Within r2SCAN+rVV10, C6H14AgClN2O4 [P21/m] is found to have an elastic constant (C44) of 6.6 GPa, an elastic constant (C55) of 4.8 GPa, an elastic constant (C66) of 5.1 GPa, an elastic constant (C15) of -3.2 GPa, an elastic constant (C25) of 0.2 GPa and an elastic constant (C35) of -1.5 GPa.
Within HSE06 hybrid DFT, Co3IrSb12 (cobalt iridium antimonide) [R-3] is found to have a theoretical least direct gap of 0.53 eV, a theoretical band gap with spin-orbit coupling of 0.52 eV and a theoretical least direct gap with spin-orbit coupling of 0.52 eV.
Within r2SCAN meta-GGA, Sr3Ta2O8 (strontium tantalum oxide) [C2/c] (T = 600 K) is found to have a lattice thermal conductivity (a) of 2.2 W/(m K), a lattice thermal conductivity (b) of 2.0 W/(m K) and a lattice thermal conductivity (c) of 2.5 W/(m K).
Within r2SCAN+rVV10, LiHf3Se6 (lithium hafnium selenide) [P-31m] is found to have a volume of 23.2 Å³/atom.
Within HSE06 hybrid DFT, the Nb-V-Rh compound NbV4Rh [F-43m] (+3% strain along the [001] axis, no transverse cell relaxation) is found to have a theoretical band gap of 0.00 eV.
MgGaAlS4 [I-4] (at 300 K) was studied in r2SCAN meta-GGA, where its frequency below which heat is carried (50%) equals 55 cm-1 and its frequency below which heat is carried (90%) equals 108 cm-1.
Within r2SCAN meta-GGA, the Zn-Ti-Ga compound ZnTiGa2 [P4/mmm] is found to have a density of 7.068 g/cm³, a mean distance to the nearest neighbour of 2.749 Å, a lattice constant a of 3.929 Å, a lattice constant c of 3.846 Å and a mean distance from the Zn site to its 12 nearest neighbours of 2.759 Å.
C11H11BrN2O2 [P21] was studied in r2SCAN+rVV10, where its electron density of states mass equals 3.2 m_e, its effective density of conduction states at 300 K equals 1.5e+20 per cm³, its distance to the next conduction band equals 0.00 eV, its hole mass equals 6.9 m_e, its hole density of states mass equals 8.3 m_e and its effective density of valence states at 300 K equals 6e+20 per cm³.
D03 Ta3W [Fm-3m] was studied in r2SCAN meta-GGA, where its shear modulus equals 74 GPa and its Young's modulus equals 200 GPa.
Within r2SCAN meta-GGA, HfIrSn [P-62m] is found to have a percent change of axes for 1 percent of volume (a) of 0.26 and a percent change of axes for 1 percent of volume (c) of 0.47.
Within r2SCAN+rVV10, SrYAgTe2S [Cmcm] is found to have a vibrational free energy (50 K) of 21 meV/atom, a vibrational free energy (100 K) of 15 meV/atom, a vibrational free energy (200 K) of -11 meV/atom, a vibrational free energy (298 K) of -49 meV/atom, a vibrational free energy (600 K) of -209 meV/atom and a vibrational free energy (1000 K) of -481 meV/atom.
the Sr-Mg-In compound SrMgIn [Pnma] was studied in r2SCAN meta-GGA, where its plasma frequency equals 2.95 eV, its rms Fermi velocity equals 3.70 ×10⁵ m/s, its resistivity times mean free path equals 22.9 ×10⁻¹⁶ Ω m², its lowest plasma frequency equals 2.41 eV, its highest plasma frequency equals 3.63 eV and its resistivity times mean free path along best axis equals 16.0 ×10⁻¹⁶ Ω m².